According to LDA, a neutral N vacancy (next to 1 In, 3 Sc and 2 Y) in YSc2InN4 (space group I-4m2) (32-atom cell) (remark: doubtful) has a cell spin magnetic moment of 0.001 μB and a highest spin magnetic moment among all atomic sites of 0.000 μB.

At the PBE level, the O_F defect in caesium hexafluoroplatinate(IV) (space group Fm3̄m, No. 225) (16.7% O) shows a cell spin magnetic moment of 1 μB and a highest spin magnetic moment among all atomic sites of 0.662 μB.

According to r2SCAN+D3(BJ), the N_O defect (site 3 of 3) in Mg₃Zn₂O₅ (space group R3̄m, No. 166) (1 in 20) has a cell spin magnetic moment of 1 μB and a highest spin magnetic moment among all atomic sites of 0.476 μB.

At the PBE+D3(BJ) level, the Sb_Mo defect in WMoSSe₃ (space group P3m1, No. 156) (1 in 4) (remark: doubtful) shows a cell spin magnetic moment of 0.183 μB and a highest spin magnetic moment among all atomic sites of 0.042 μB.

At the rVV10 level, As substituting for S (next to 2 Si) in SnSiS4 (space group P-4m2) (1 in 16) (remark: doubtful) shows a cell spin magnetic moment of 0.333 μB and a highest spin magnetic moment among all atomic sites of 0.104 μB.

At the r²SCAN level, the neutral v_Ge defect in GeSiO₄ (space group P2/c, No. 13) (24-atom cell) shows a cell spin magnetic moment of 4 μB and a highest spin magnetic moment among all atomic sites of 0.529 μB.

According to PBEsol, the Cd_Ni defect in ilmenite-type MnNiO₃ (space group R3̄, No. 148) (1 in 8) has a cell spin magnetic moment of 9.999 μB and a highest spin magnetic moment among all atomic sites of 2.535 μB.

According to PBEsol, the neutral Nᵢ defect in YScN₂ (space group P4/mmm, No. 123) (32-atom cell) (remark: doubtful: the cell isn't fully relaxed) has a cell spin magnetic moment of 1.073 μB and a highest spin magnetic moment among all atomic sites of 0.138 μB.

At the PBE level, the Sb_Ge defect (site 1 of 2) in Ge₃Si₃N₈ (space group C2, No. 5) (1 in 6) (remark: doubtful: the k-mesh, or the interpolation on it, may be too coarse) shows a cell spin magnetic moment of 0.925 μB.

At the PBEsol level, B substituting for Zn (site 2 of 2) in MgZn2Se3 (space group P3m1) (1 in 8) (remark: doubtful: the moment doesn't fit the electron count, so bands are partly filled on this k-mesh) shows a cell spin magnetic moment of 0.665 μB and a highest spin magnetic moment among all atomic sites of 0.113 μB.

According to mBJ, the C_N defect (site 2 of 4) in α-trisilicon tetranitride (space group P31c, No. 159) (1 in 16) has a cell spin magnetic moment of 1 μB and a highest spin magnetic moment among all atomic sites of 0.417 μB.

According to rVV10, the Br_S defect (site 3 of 3) in Hf₃Zr₂S₃Se₇ (space group P3m1, No. 156) (1 in 9) (remark: doubtful) has a cell spin magnetic moment of 0.457 μB and a highest spin magnetic moment among all atomic sites of 0.058 μB.

At the PBE level, the neutral v_Ti defect (site 2 of 4) in TiSiC₂ (space group P3m1, No. 156) (48-atom cell) (remark: doubtful: the moment doesn't fit the electron count, so bands are partly filled on this k-mesh) shows a cell spin magnetic moment of 1.361 μB and a highest spin magnetic moment among all atomic sites of 0.329 μB.

At the PBEsol level, the Se_As defect in boron subarsenide (space group R3̄m, No. 166) (1 in 4) (remark: doubtful) shows a cell spin magnetic moment of 0.219 μB and a highest spin magnetic moment among all atomic sites of 0.032 μB.

At the r²SCAN level, a neutral I vacancy in CsCl-type TlI (space group Pm-3m) (32-atom cell) (remark: doubtful) shows a cell spin magnetic moment of 0.462 μB and a highest spin magnetic moment among all atomic sites of 0.009 μB.

At the PBEsol level, the neutral v_Zn defect (site 6 of 7) in zinc(II) sulfide (space group Cm, No. 8) (42-atom cell) (remark: doubtful: the moment doesn't fit the electron count, so bands are partly filled on this k-mesh) shows a cell spin magnetic moment of 0.525 μB and a highest spin magnetic moment among all atomic sites of 0.056 μB.

According to r2SCAN+rVV10, the Mn_Ag defect in sylvanite AuAgTe₄ (1 in 4) (remark: doubtful: the moment doesn't fit the electron count, so bands are partly filled on this k-mesh) has a cell spin magnetic moment of 3.333 μB and a highest spin magnetic moment among all atomic sites of 3.936 μB.

At the vdW-DF2 level, the Al_Sn defect (site 2 of 3) in MgSnO₂ (space group Pm, No. 6) (1 in 6) (remark: doubtful: the moment doesn't fit the electron count, so bands are partly filled on this k-mesh) shows a cell spin magnetic moment of 0.627 μB and a highest spin magnetic moment among all atomic sites of 0.172 μB.

According to PBE+D3, the neutral v_As defect in Al₃PAs₂ (space group Imm2, No. 44) (30-atom cell) has a cell spin magnetic moment of 0.998 μB and a highest spin magnetic moment among all atomic sites of 0.052 μB.

According to mBJ, the Hf_Ta defect in Li₂TaSbO₆ (space group R3, No. 146) (1 in 4) has a cell spin magnetic moment of 1 μB and a highest spin magnetic moment among all atomic sites of 0.231 μB.

According to r2SCAN+rVV10, the Bi_Mn defect in rutile manganous fluoride (space group P4₂/mnm, No. 136) (1 in 8) (remark: doubtful: the run may have ended in a false, metastable or unconverged electronic or spin state) has a cell spin magnetic moment of 4 μB.

At the PBE level, the neutral v_Al defect in InGa₂AlO₆ (space group R3, No. 146) (40-atom cell) shows a cell spin magnetic moment of 3 μB and a highest spin magnetic moment among all atomic sites of 0.416 μB.

At the PBEsol level, the Sb_Mg defect in MgZnSe₂ (space group P6₃mc, No. 186) (25% Sb) (remark: doubtful) shows a cell spin magnetic moment of 0.469 μB and a highest spin magnetic moment among all atomic sites of 0.088 μB.

According to PBEsol, the Se_Cl defect in hexagonal lanthanum trichloride (1 in 18) has a cell spin magnetic moment of 1 μB and a highest spin magnetic moment among all atomic sites of 0.828 μB.